| Compound | Space group | Theory | Result |
|---|---|---|---|
| Ca2AsI | R-3m | PBE | conventional cell volume (hexagonal axes) 377.3 Å³; number of atoms in the cell 12 |
| TaGa2Al3 | P-4m2 | r2SCAN | conventional cell volume (Z = 1) 100.5 Å³ |
| AuRhO2 | R-3m | r2SCAN | conventional cell volume (hexagonal axes) 152.9 Å³; number of atoms in the cell 12 |
| WV4C5 | P3m1 | PBEsol | conventional cell volume (Z = 1) 102.1 Å³ |
| K2SiN2 | Ibam | r2SCAN | conventional cell volume 329.4 Å³; number of atoms in the cell 20 |
| Cs2Pd3Se4 | Fmmm | SevenNet-l3i5 (machine-learned potential) | conventional cell volume (Z = 4) 1136 Å³ |
| wurtzite cadmium(II) selenide | - | PBE | conventional cell volume 118.5 Å³; number of atoms in the cell 4 |
| Cs2AgNdI6 | P-3m1 | r2SCAN+rVV10 | conventional cell volume 429.4 Å³; number of atoms in the cell 10; volume per atom 42.94 Å³ |
| Hg2Cd3S4Te | R3m | PET-OMat-S (machine-learned potential) | conventional cell volume (hexagonal axes) 848.0 Å³; number of formula units Z 3 |
| V2MoRe | Fm-3m | r2SCAN | conventional cell volume 224.2 Å³; number of atoms in the cell 16 |
| CsAuS3 | P2_1/c | PBEsol | conventional cell volume 576.6 Å³; number of atoms in the cell 20 |
| WPt | P4/nmm | r2SCAN | conventional cell volume 62.08 Å³; number of formula units Z 2 |